DFT results

PET-MAD-S 1.6 (machine-learned potential) predicts that hexagonal VSi2 has a unit-cell volume (9 atoms) of 111.3 Å³ and a volume per atom of 12.37 Å³.
PBE+D3(BJ) gives AsSbSTe2 (space group R3m) a volume of the unit cell (hexagonal axes, 15 atoms) of 390.6 Å³.
SCAN+rVV10 gives Mo4Ru3Al (space group P4/mmm) a volume of the conventional unit cell of 116.2 Å³, a number of formula units Z of 1 and a volume per atom of 14.52 Å³.
SevenNet-0 (machine-learned potential) predicts that nickel boride (Ni4B) (space group R-3m) has a unit cell volume (hexagonal axes) of 308.1 Å³ and a number of formula units Z of 6.
r2SCAN gives chalcopyrite MgGeAs2 a unit cell volume (Z = 4) of 394.2 Å³.
PET-OMAD-S+D3(BJ) (machine-learned potential) gives AuCNS (space group Pnnm) a volume of the unit cell (16 atoms) of 279.3 Å³ and a volume per atom of 17.45 Å³.
r2SCAN gives RbCaAu2As2 (space group P-6m2) a conventional cell volume of 157.1 Å³ and a number of atoms in the cell of 6.
r2SCAN predicts that Li2AlO(BO3) (space group P21/c) has a cell volume (Z = 4) of 324.2 Å³.